First-principles data

Within DFT (r2SCAN), monoclinic Rb2CaCu3F12 in No. 12 is found to have a PDOS(EF) of calcium 3d orbitals per eV per atom of Ca of 0.002, a PDOS(EF) of copper 3d orbitals per eV per atom of Cu of 0.86 and a PDOS(EF) of fluorine 2p orbitals per eV per atom of F of 0.11.
rhombohedral BaSrPtSi in No. 160 was studied in r²SCAN+rVV10, where its electric field gradient Vzz at Ba equals -10.4 ×10²¹ V/m², its ηQ(Ba) equals 0.00, its size of the Ba NMR quadrupolar coupling CQ equals 59.5 MHz, its frequency of the uppermost Ba NQR line equals 29.8 MHz, its electric field gradient Vzz at Sr equals -0.77 ×10²¹ V/m² and its ηQ(Sr) equals 0.00.
A substitutional nitrogen impurity at the oxygen site in baddeleyite TiO2 (Wyckoff 4e, x = 0.05, y = 0.74, z = 0.54) was studied in r²SCAN with HSE06 band edges (remark: further charges may be stable), where its luminescence band width at 300 K for capture of an electron by the defect with charge 0 equals 0.63 eV.
Within DFT (r2SCAN), tetragonal ordered Fe3Ge0.5Si0.5 in No. 123 is found to have a net magnetization of 1.88 T and a spin polarization at the Fermi level of 7 %.
monoclinic LiVS2 in No. 12 was studied in DFT-PBEsol, where its density of states within about 0.4 eV of the Fermi energy equals 0.555 states/eV per atom and its largest atomic spin magnetic moment equals 0.915 μB.
trigonal Nb3TeI7 in No. 156 was studied in HSE06 with spin–orbit coupling, where its intrinsic conductivity normalised by the relaxation time τ at 600 K equals 0.00014 ×10¹⁸ per Ω m s and its intrinsic conductivity normalised by the relaxation time τ at 900 K equals 0.0077 ×10¹⁸ per Ω m s.
tetragonal Hf4Pd in No. 139 was studied in DFT-PBEsol, where its crystallographic density Dx equals 13.66 g cm⁻³, its energy relative to competing phases equals 36 meV atom⁻¹ and its DOS at the Fermi level equals 0.99 per eV per atom.
The (310) surface of Hg2Ge2As3P in C2 was studied in r²SCAN+rVV10, where its surface energy per unit area equals 0.65 J/m².
La3PTe2 in P-3m1 was studied in r²SCAN+rVV10, where its elastic stiffness constant C11 equals 110 GPa, its elastic stiffness constant C12 equals 33.9 GPa, its elastic stiffness constant C13 equals 52.6 GPa, its elastic stiffness constant C33 equals 91.6 GPa, its elastic stiffness constant C44 equals 54.4 GPa and its elastic stiffness constant C14 equals 24.2 GPa.
Within DFT (r2SCAN), La11Ni4Ag9 in Cmmm is found to have a mean Bader charge on lanthanum atoms of 1.26 e, a mean Bader charge on nickel atoms of -1.05 e and a mean Bader charge on silver atoms of -1.07 e.
Within DFT (LDA), GdScO2 in R-3m (at 12 GPa) is found to have a magnetization M of 1.74 μB per atom.
Within DFT (r2SCAN), tetragonal ThRu4B4 in No. 142 is found to have a ΔHf of -0.58 eV atom⁻¹.
Within r²SCAN+rVV10, rhombohedral InSbO3 in No. 160 (at a pressure of 4.5 GPa) is found to have a theoretical smallest valence-to-conduction band gap at the same k-point of 4.019 eV.
Within r²SCAN+SOC, hexagonal Au5Ag in No. 189 is found to have a density of states within about 0.2 eV of the Fermi energy of 0.287 states/eV per atom.
Within DFT (r2SCAN), cubic La2Rh6B in No. 225 is found to have an elastic shear modulus of 60.6 GPa, an E of 162 GPa, a Poisson's ratio (μ) of 0.33, a crystallographic density Dx of 10.3 g cm⁻³, a bulk modulus of 164 GPa and a Ranganathan–Ostoja-Starzewski anisotropy index of 0.04.
Within r²SCAN+rVV10, R-3m Bi3Se4(0001) on P63/mmc WSe2(0001) (remark: this method failed a lab check: work of separation) is found to have a work of separation of 0.26 J/m².
Within DFT (r2SCAN), trigonal Ti2Ru4Ga3 in No. 164 is found to have an interband contribution to ε2 at 0.5 eV of 9.5, an interband contribution to ε2 at 0.75 eV of 20, an interband contribution to ε2 at 1 eV of 20, an interband contribution to ε2 at 1.25 eV of 20, an interband contribution to ε2 at 1.5 eV of 22 and an interband contribution to ε2 at 2 eV of 36.
Within r²SCAN+rVV10 with HSE06 band edges, Li on Hg's site in Hg(NO3)(OH) in P21/c is found to have a number of singly occupied orbitals in the +1 charge state of 0.00, a number of singly occupied orbitals in the 0 charge state of 1 and a number of singly occupied orbitals in the -1 charge state of 0.00.
Within DFT (r2SCAN), rhombohedral Sc3Hf5P8 in No. 166 is found to have a D(EF) of 0.36 per eV per atom.
Within r²SCAN+rVV10, orthorhombic BaSrRhP in No. 38 is found to have an electric field gradient Vzz at Ba of 6.23 ×10²¹ V/m², a ηQ(Ba) of 0.24, a size of the Ba NMR quadrupolar coupling CQ of 35.5 MHz, a frequency of the uppermost Ba NQR line of 17.9 MHz, an electric field gradient Vzz at Sr of 5.11 ×10²¹ V/m² and a ηQ(Sr) of 0.58.
Within DFT (r2SCAN), trigonal CeCm2O6 in No. 164 is found to have a total magnetization of 12 μB per formula unit, a net magnetization of 1.17 T and a spin polarization at the Fermi level of 100 %.
Within r²SCAN with spin–orbit coupling, rhombohedral Na3Tl3CaCl8 in No. 166 is found to have a valence-band spin-splitting energy of 0.00 meV, a spin-splitting coefficient αVB of 0.00 eV Å, a CB spin splitting of 0.00 meV and a k-linear conduction-band spin-splitting coefficient of 0.00 eV Å.
tetragonal TlPb8O4Br9 in No. 85 was studied in hybrid DFT (HSE06), where its theoretical smallest direct gap equals 3.72 eV, its theoretical SOC-corrected band gap equals 3.26 eV and its theoretical min. direct gap (incl. SOC) equals 3.26 eV.
Within mBEEF, tetragonal Ca2CuPtN in No. 123 is found to have a density of states within about 0.2 eV of the Fermi energy of 0.090 states/eV per atom.
cubic Ba4SiP4 in No. 218 was studied in an optimally tuned hybrid (PBE-based), where its tuned fraction of short-range exact exchange equals 22.8 % and its Wannier function spread (tuning orbital) equals 5.71 Å².
The Mössbauer hyperfine parameters of 119Sn in orthorhombic SrSn2Se4 in No. 62 was studied in r²SCAN+rVV10, where its site-averaged isomer shift δIS (CaSnO3 or SnO2 reference) equals 2.76 mm/s.
Within HSE06 with spin–orbit coupling, holes in trigonal CaAg2Te2 in No. 164 is found to have a maximum PF/τ at 300 K of 6.0 ×10¹⁰ W/(m K² s), a maximum PF/τ at 600 K of 17 ×10¹⁰ W/(m K² s) and a maximum PF/τ at 900 K of 31 ×10¹⁰ W/(m K² s).
Within DFT (r2SCAN), monoclinic ZrAu2Zn6 in No. 12 is found to have an elastic shear modulus of 33.6 GPa, an E of 90.7 GPa, a Poisson's ratio (μ) of 0.35, a crystallographic density Dx of 10.3 g cm⁻³, a bulk modulus of 98.5 GPa and a Ranganathan–Ostoja-Starzewski anisotropy index of 1.8.
CeNiGa6 in P4/mmm was studied in DFT (r2SCAN), where its D(EF) equals 0.38 per eV per atom.
trigonal ZrPt3Zn2 in No. 164 was studied in DFT (r2SCAN), where its density of states at the Fermi energy including spin-orbit interaction equals 0.34 per eV per atom and its E_coh (SOC) equals 4.75 eV atom⁻¹.
Within r²SCAN+rVV10 with HSE06 band edges, a vacancy on the tin sublattice in CdSnP2 chalcopyrite (defect formation energy minimized over growth conditions) is found to have a formation energy (EF = Eg/2) of 1.83 eV.
Within r²SCAN+rVV10, the (10-10) surface of Ge3Te2Se in P3m1 (ending in GeTe over GeTe, from the bulk band edges) is found to have a surface ionization potential (IP) of 4.66 eV.